DFT results

Hg2Cd (space group I4/mmm) by DFT (r2SCAN) → width of the hyperbolic frequency range 0.00 eV, ⟨ε2^inter⟩ (800–2500 nm) 38
Mg2Pd2Bi (space group P4/mbm) by DFT (r2SCAN) → width of the hyperbolic frequency range 0.00 eV, ⟨ε2^inter⟩ (800–2500 nm) 44
rhombohedral Zn12Pd5Ca2 (space group R-3m) by DFT (r2SCAN) → width of the hyperbolic frequency range 0.00 eV, ⟨ε2^inter⟩ (800–2500 nm) 56
orthorhombic Cu2SrSi (space group Cmcm) by DFT (r2SCAN) → width of the hyperbolic frequency range 0.00 eV, ⟨ε2^inter⟩ (800–2500 nm) 18
Au2GaSn8 (space group C2/m) by DFT (r2SCAN) → width of the hyperbolic frequency range 0.00 eV, ⟨ε2^inter⟩ (800–2500 nm) 86
tetragonal Ga3Zn4Ca2Ge (space group P-4m2) by DFT (r2SCAN) → width of the hyperbolic frequency range 0.00 eV, ⟨ε2^inter⟩ (800–2500 nm) 23
tetragonal ZnAu2Hf (space group P4/mmm) by DFT (r2SCAN) → width of the hyperbolic frequency range 0.00 eV, ⟨ε2^inter⟩ (800–2500 nm) 32
trigonal Sn3Ga3Au4 (space group P3m1) by DFT (r2SCAN) → width of the hyperbolic frequency range 0.00 eV, ⟨ε2^inter⟩ (800–2500 nm) 52
tetragonal Fe2LaSr2O7 (space group I4/mmm) by r2SCAN+U → width of the hyperbolic frequency range 0.74 eV, ⟨ε2^inter⟩ (800–2500 nm) 3.2
trigonal Zn2Au2MgSc (space group P-3m1) by DFT (r2SCAN) → width of the hyperbolic frequency range 0.00 eV, ⟨ε2^inter⟩ (800–2500 nm) 28
tetragonal AlInY2C (space group P4/mmm) by DFT (r2SCAN) → width of the hyperbolic frequency range 0.00 eV, ⟨ε2^inter⟩ (800–2500 nm) 26
rhombohedral CuNi2La (space group R-3m) by DFT (r2SCAN) → width of the hyperbolic frequency range 0.00 eV, ⟨ε2^inter⟩ (800–2500 nm) 29